DFT results

According to vdW-DF3-opt2, 2H-NbSe2 [P63/mmc] (remark: doubtful: a label or description may not fit the structure that was computed) has a unit cell volume (6 atoms) of 132.1 Å³. At the DFT-r2SCAN level, TiRhGe [Pnma] shows a unit cell volume (Z = 4) of 181.0 Å³ and a volume per atom of 15.08 Å³. According to DFT-PBE, Ag [Fm-3m] has a volume of the conventional unit cell (4 atoms) of 71.38 Å³. According to DFT-r2SCAN, NbW6Mo3 [P21/m] has a volume of the conventional unit cell of 320.0 Å³, a number of atoms in the cell of 20 and a volume per atom of 16.00 Å³. At the SevenNet-0 (machine-learned potential) level, CGeO4 [C2] shows a unit cell volume of 286.0 Å³ and a number of formula units Z of 4. According to r2SCAN+U+rVV10, HfMoO6Ta [P42nm] has a unit cell volume (Z = 2) of 218.0 Å³. According to r2SCAN+rVV10, Ga3InSb4 [P-43m] has a cell volume of 221.6 Å³ and a number of formula units Z of 1. At the HSE06+D3 level, tetracyanoethylene [P-43m] shows a cell volume V of 127.6 Å³ and a number of atoms in the cell of 20. At the r2SCAN+D3(BJ) level, Al4Bi4GaInP2 [Cm] shows a conventional cell volume (24 atoms) of 678.0 Å³. According to HSE06+D3, Tl2Hg3Se3S [Cc] has a conventional cell volume (36 atoms) of 936.7 Å³ and a volume per atom of 26.02 Å³. According to DFT-r2SCAN, cubic inverse perovskite Ba3NSn has a unit cell volume of 169.5 Å³ and a number of formula units Z of 1. According to DFT-r2SCAN, NNi6Zn2 [P4/mmm] has a unit cell volume (9 atoms) of 95.51 Å³ and a volume per atom of 10.61 Å³. According to r2SCAN+U, CrFe2O6V [R3] has a volume of the unit cell (hexagonal axes) of 601.8 Å³ and a number of formula units Z of 6. At the DFT (LDA) level, Nb5WMo4 [P4/mmm] shows a unit cell volume of 160.7 Å³ and a number of atoms in the cell of 10. According to PET-OMat-S (machine-learned potential), antimony [Pm-3m] has a cell volume of 29.62 Å³ and a number of atoms in the cell of 1. According to DFT-r2SCAN, zirconium digermanide [P6222] has a volume of the conventional unit cell (9 atoms) of 162.6 Å³. At the DFT-r2SCAN level, GeSn6C [R3m] shows a volume of the unit cell (hexagonal axes, Z = 3) of 711.8 Å³. At the DFT-PBEsol level, Ga6AlNSb6 [Imm2] shows a volume of the unit cell of 705.3 Å³ and a number of formula units Z of 2. According to MS-PBEl, wurtzite boron arsenide has a unit cell volume (Z = 2) of 55.43 Å³. According to DFT-r2SCAN, CoGeNTh [P4/nmm] has a conventional cell volume of 139.3 Å³, a number of formula units Z of 2 and a volume per atom of 17.41 Å³. According to r2SCAN+rVV10, AgGaS5Zn3 [P1] has a cell volume (20 atoms) of 402.2 Å³. According to r2SCAN+U, CrTa2O5N [C2/m] has a unit cell volume of 405.0 Å³ and a number of formula units Z of 4. According to DFT-PBEsol, Ag3Ta5 [Cmm2] has a cell volume V of 276.1 Å³, a number of formula units Z of 2 and a volume per atom of 17.25 Å³. According to PET-MAD-S 1.6+D3(BJ) (machine-learned potential), perovskite AgF3Mg has a volume of the unit cell of 58.74 Å³, a number of atoms in the cell of 5 and a volume per atom of 11.75 Å³. At the MACE-MPA-0 (machine-learned potential) level, MnTe2Zn [P-3m1] shows a cell volume (Z = 1) of 98.19 Å³ and a volume per atom of 24.55 Å³. According to DFT-HSE06, AuCsF6Fr2 [Fm-3m] has a cell volume V of 950.0 Å³ and a number of atoms in the cell of 40. At the DFT-PBEsol level, CoNi3V2 [C2] shows a volume of the unit cell of 131.3 Å³, a number of atoms in the cell of 12 and a volume per atom of 10.94 Å³. According to DFT-r2SCAN, rubidium tetrathioarsenate [I-43m] has a volume of the unit cell (Z = 2) of 509.9 Å³. According to DFT-r2SCAN, Ca9Nb2O9 [I4/mmm] has a cell volume V (40 atoms) of 577.2 Å³. According to r2SCAN+U, LiCeSnBr6 [P-31c] has a conventional cell volume (18 atoms) of 585.0 Å³. According to rev-vdW-DF2, HfSe2Te2Zr [P2/m] has a conventional cell volume of 169.7 Å³ and a number of formula units Z of 1. According to DFT-r2SCAN, Zn3TiRh4 [P4/mmm] has a unit-cell volume of 108.2 Å³, a number of atoms in the cell of 8 and a volume per atom of 13.53 Å³.